r²SCAN gives orthorhombic Cu₂InSn (#59) a unit cell volume (Z = 2) of 147.7 Å³ and a volume per atom of 18.47 Å³.
HSE06 predicts that monoclinic IrSn (#14) has a unit cell volume (Z = 4) of 139.4 Å³.
r²SCAN gives CaSb4Te7 (P-3m1) a unit cell volume (12 atoms) of 408.7 Å³.
PBEsol gives tetragonal CaAgCu₄ (#119) a unit cell volume of 175.5 Å³ and a number of atoms in the cell of 12.
PET-MAD-S 1.6 (machine-learned potential) predicts that 6H-SiC (#186) has a unit cell volume (Z = 6) of 124.2 Å³.
r2SCAN+D3 predicts that orthorhombic HgAuSCl (#57) has a unit cell volume of 404.5 Å³ and a number of atoms in the cell of 16.
PBEsol predicts that tetragonal Ti₅CN₄ (#139) has a unit cell volume of 188.0 Å³, a number of atoms in the cell of 20 and a volume per atom of 9.401 Å³.
LDA predicts that Ga2Al2BAs5 (R3m) has a unit cell volume (hexagonal axes, 30 atoms) of 615.9 Å³.
LDA gives HgZnSSe (P63mc) a unit cell volume (8 atoms) of 187.8 Å³.
r²SCAN predicts that orthorhombic K₄IBrCl₂F₄ (#38) has a unit cell volume of 576.8 Å³ and a number of atoms in the cell of 24.
r²SCAN predicts that tetragonal TiRhAl₆ (#123) has a unit cell volume of 119.3 Å³ and a number of atoms in the cell of 8.
HSE06 gives tetragonal CaPdAlSi₂ (#119) a unit cell volume of 175.6 Å³ and a number of atoms in the cell of 10.